Calculated properties

| Compound | Symmetry | System | Theory | Remark | Result |
|---|---|---|---|---|---|
| CaGe4O9 | C2 | (001) surface, ending in O over GeO2 and Ge, from the bulk band edges | r2SCAN meta-GGA | - | conduction band minimum below the vacuum level 4.5 eV |
| Zn2Si2SbAs3 | C2 | Si vacancy, in the growth that favours it most | r²SCAN with HSE06 band edges | further charges may be stable | defect formation energy ΔH_D,q (q = -4, E_F = E_V) 6.36 eV |
| CuHg2AlSe4 | I-4 | - | r²SCAN + spin-orbit coupling | The undoped crystal's own electrons and holes change the coefficient by 10 μV/K or more up to 10¹⁸ per cm³ at 300 K, up to 10¹⁹ at 600 K and up to 10²⁰ at 900 K, and the second set's often at heavier doping and lower temperature too. Those values, of which some even have their sign reversed, hang on the gap, and on giving electrons and holes the same relaxation time. r2SCAN usually makes a gap too narrow. HSE06 gives these bands a gap of 0.82 eV | Seebeck coefficient S_a of the undoped material at 300 K -196 μV/K; Seebeck coefficient S_a of the undoped material at 600 K -114 μV/K; Seebeck coefficient S_a of the undoped material at 900 K -91 μV/K; intrinsic Seebeck coefficient along the c axis at 300 K -192 μV/K; intrinsic Seebeck coefficient along the c axis at 600 K -110 μV/K; intrinsic Seebeck coefficient along the c axis at 900 K -87 μV/K |
| CuW2O6 | R32 | - | r2SCAN meta-GGA | - | total magnetic moment per atom 0.0 μB per atom |
| Ca3MgNi14 | R3m | - | r2SCAN meta-GGA | - | worst-axis ρ_0λ 22.6 ×10⁻¹⁶ Ω m²; spin polarization P of the electric current 16 % |
| CrPO4 | Pnma | - | r²SCAN+U | - | hole effective mass along a 2.2 m_0; m*_h,∥c 3.6 m_0; m*_h,b 5.9 m_0 |
| NiMnTe | F-43m | - | r2SCAN meta-GGA | - | electronic density of states at the Fermi level N(E_F) 0.035 per eV per atom |
| EuFe4Sb12 | Im-3 | neutral Fe_i center, 34-atom cell, from the pure elements | r2SCAN meta-GGA | not the ground state; doubtful | defect formation enthalpy ΔH_f 0.3 eV |
| Ir2Al8Ge | C2/m | 193Ir Mössbauer resonance | r2SCAN meta-GGA | - | δ_IS (Ir, rel. to Ir metal) 0.49 mm/s |
| Na2PdP2O7 | C2/c | electron self-trapping | r2SCAN meta-GGA | - | trapping energy 1.01 eV; trap level below the conduction band edge 2.08 eV; strain energy of the distorted lattice 1.07 eV; activation energy for hopping 0.33 eV |
| WNi2(10-10) slab | P6/mmm | 14.0 Å film | r2SCAN meta-GGA | - | E_surf 2.9 J/m2 |
| Na3MnIn3Cl8 | R-3m | - | r²SCAN+U+rVV10 shifted to the HSE06 gap | - | long-wavelength limit of the optical refractive index n_∞ 1.92; ε_inf 3.68; n at 589 nm 2.00; double refraction at long wavelengths 0.041; Δn at 589 nm 0.022; Abbe number V_d 14 |
| La5Ge2P2 | Cmce | - | r²SCAN+rVV10 | - | 400–700 nm absorption cross section per volume of a sphere in water in the small-particle limit 14 μm²/μm³; 700–1350 nm absorption cross section per volume of a sphere in water in the small-particle limit 7.9 μm²/μm³ |
| Ta3Fe20B6 | Fm-3m | - | r2SCAN meta-GGA | - | mean atomic volume 11 A^3/atom |
| YbRu2P2 | I4/mmm | - | r2SCAN meta-GGA | - | E_F-referenced center of mass of the occupied P 3p partial DOS -5.38 eV |
| LaLuSc2Te6 | Cmc21 | - | HSE06 hybrid DFT | - | ΔE_f -1.6 eV per atom |
| MgCoCu | Imma | - | r2SCAN meta-GGA | - | modulus of elasticity in shear 45 GPa |
| La2CoRhO6 | R-3 | - | DFT (PBEsol) | - | total magnetic moment per atom 0.4 μB per atom |
| Ra2InO3Br | P4/nmm | - | r2SCAN meta-GGA | - | ΔE_f -2.4 eV per atom |
| VInSbF6 | P3 | spins up-up-down | DFT-LDA | - | total magnetic moment per atom 0.1 μB per atom |
| Na2Mg2P3O9N | P213 | - | r2SCAN meta-GGA | - | shortest P–O bond length 1.52 Å; shortest P–N bond length 1.75 Å; shortest Mg–O bond length 2.01 Å; shortest Na–O bond length 2.31 Å |
| VPd5Au2 | I4/mmm | - | PET-OMat-S (machine-learned potential) | - | G_H 52.81 GPa; Young's modulus E in the Hill approximation 142.7 GPa; elastic stiffness c11 207.5 GPa; elastic stiffness c12 132.7 GPa; elastic stiffness c13 139.4 GPa; elastic stiffness c33 198.6 GPa |
| Be3HgTe4 | P-43m | -3% biaxial strain in the (110) plane | DFT-LDA | - | wavenumber of the lowest-lying optical phonon at the Brillouin zone centre (negative if imaginary) 49.73 cm⁻¹ |
| BaSeF6(01-12) slab | R-3m | outermost layer F, subsurface 2 F | r2SCAN meta-GGA | - | onset of empty surface states below the bulk CB edge 0.14 eV; isotropic surface stress f (tensile positive) 1.1 N/m |